Computed values

IrNb<sub>3</sub>(PO<sub>4</sub>)<sub>6</sub> (R3); DFT (r2SCAN); ΔE<sub>f</sub>: -2.43 eV/atom
FrGaH4 (P42/nmc); DFT (r2SCAN); electron effective mass m*: 0.49 m₀
Hf(P<sub>2</sub>S<sub>6</sub>)<sub>2</sub> (I4<sub>1</sub>/a); DFT (r2SCAN); cohesion energy calculated with SO coupling: 3.73 eV/atom
Lu<sub>2</sub>UO<sub>6</sub> (Immm), (110) surface; DFT (r2SCAN); surface ionization potential: 6.60 eV